Calculated properties

| crystal | space group | theory | unit cell volume [Å³] | number of atoms in the cell |
|---|---|---|---|---|
| MgCu<sub>2</sub>GeTe<sub>4</sub> | I-4, No. 82 | PBEsol | 446.7 | 16 |